barium iron hafnium oxide Ba3Fe2HfO8 [No. 164] by r2SCAN+U => cell volume V (Z = 1) 222.9 Å³
barium platinum tungsten oxide BaPtWO6 [No. 149] by DFT (PBEsol) => cell volume V (Z = 1) 136.3 Å³
NbFe4Pt [F-43m] by r2SCAN meta-GGA => cell volume V 314.9 Å³, number of atoms in the cell 24
Te6O11Cl2 [No. 63] by r2SCAN+rVV10 => cell volume V (Z = 4) 1218 Å³
Ge2SiN4 [Cc] by DFT (PBE) => cell volume V (28 atoms) 309.8 Å³
ordered CeSi0.5Ge0.5 [No. 31] by SevenNet-l3i5 (machine-learned potential) => cell volume V (8 atoms) 192.1 Å³
delafossite CuInO2 by r2SCAN+rVV10 => cell volume V (hexagonal axes, Z = 3) 162.4 Å³
strontium magnesium silicide SrMgSi4 [No. 191] by PET-OMat-S (machine-learned potential) => cell volume V (Z = 1) 118.5 Å³